Simulation summary

PdFe2Co (P-6m2)
functional: GGA-PBEsol
remark: another spin order may be lower
total magnetic moment per formula unit: 7.32 μB

U3CuSb5 (P63/mcm)
functional: r2SCAN+rVV10
total magnetic moment per formula unit: 2.2 μB

HfCoRhSn (F4̄3m)
functional: r²SCAN
total magnetic moment per formula unit: 2.0 μB

TaReOs (Ama2)
functional: GGA-PBE
total magnetic moment per formula unit: 0.00 μB